compound	symmetry	functional	theoretical onset above band gap [eV]	onset of direct absorption at 10 per μm [eV]	direct absorption at 589 nm [per μm]	efficiency of an ideal solar cell 0.5 μm thick by direct absorption [%]
NaCd2Zn2As3	#166	r2SCAN shifted to the HSE06 gap	0.06	1.92	19	10.2